DFT results

[r2SCAN+rVV10] Ga3ThBr7 (space group Cm, No. 8): mean Bader charge (Ga) = 0.69 e, mean Bader charge (Th) = 2.44 e, mean Bader charge (Br) = -0.65 e
[r2SCAN meta-GGA] BaPtAl (space group Pnma, No. 62): mean Bader charge (Ba) = 1.23 e, mean Bader charge (Pt) = -2.60 e, mean Bader charge (Al) = 1.37 e
[r2SCAN meta-GGA] HfZr9In2 (space group P4/mmm): mean Bader charge (Hf) = -0.28 e, mean Bader charge (Zr) = 0.36 e, mean Bader charge (In) = -1.49 e
[r2SCAN+U] CuFe2(PO4)3 (space group C2/c, No. 15): mean Bader charge (Cu) = 1.38 e, mean Bader charge (Fe) = 2.08 e, mean Bader charge (P) = 3.90 e, mean Bader charge (O) = -1.44 e